Task: estimate the rVV10 result for C2Cl3N in Cmc21 (at 3 GPa).
Answer: mean atomic volume 17 Å^3/atom